crystal  space group  method  enthalpy of formation [eV atom⁻¹]
monoclinic Yb2AmTaO6  P21/c, no. 14  r²SCAN  -3.28